At the PBEsol level, Li5Y3 (Amm2) shows a cell volume of 387.7 Å³, a number of formula units Z of 2 and a volume per atom of 24.23 Å³. At the r2SCAN level, NaGaH4 (I41/a) shows a unit cell volume (24 atoms) of 280.8 Å³. At the PET-OMAD-S (machine-learned potential) level, In3GaAlP2As3 (Cm) shows a volume of the conventional unit cell of 495.4 Å³, a number of formula units Z of 2 and a volume per atom of 24.77 Å³. According to HSE06, Ba3FeNb2O9 (P-3m1) has a unit cell volume (15 atoms) of 206.0 Å³.